Simulation summary

With r2SCAN with HSE06 band edges, we obtain for the point defect Si_i in Ba5Si2N6 (P212121, No. 19) a zero-phonon line for electron capture in charge state +4 of 1.63 eV and a relaxation energy E_rel (electron capture, initial charge +4) of 1.06 eV. With r2SCAN with HSE06 band edges, we obtain for the point defect V_Ge in Ag2HgGeS4 (I-42m, No. 121) (remark: further charges may be stable) a no-phonon line energy for hole trapping by the defect in charge state -1 of 1.07 eV, a lattice relaxation energy for hole capture by the -1 charge state of 0.37 eV, an emission peak energy for radiative hole capture in charge state -1 of 0.70 eV and an emission FWHM at 300 K for hole capture in charge state -1 of 0.33 eV. Calculations on the point defect V_Na in NaCaSiO3(OH) (P21, No. 4) with r2SCAN with HSE06 band edges (remark: further charges may be stable) yield a zero-phonon line for electron capture in charge state 0 of 4.41 eV, a relaxation energy E_rel (electron capture, initial charge 0) of 1.63 eV, an average phonon energy for electron capture in charge state 0 of 114 meV, a Huang–Rhys factor S (lower bound, electron capture, q = 0) of 14.3, a classical barrier for electron capture by multiphonon emission at a center of charge 0 of 1.19 eV and a peak emission energy E_em for electron capture at charge 0 (if radiative) of 2.78 eV. With r2SCAN with HSE06 band edges, we obtain for the point defect Ni_Ge in zinc-blende Ge0.5Si0.5 (remark: further charges may be stable) a zero-phonon line for electron capture in charge state 0 of 0.56 eV, a relaxation energy E_rel (electron capture, initial charge 0) of 0.16 eV, an average phonon energy for electron capture in charge state 0 of 32 meV, a Huang–Rhys factor S (lower bound, electron capture, q = 0) of 5.1, a classical barrier for electron capture by multiphonon emission at a center of charge 0 of 0.24 eV and a peak emission energy E_em for electron capture at charge 0 (if radiative) of 0.39 eV.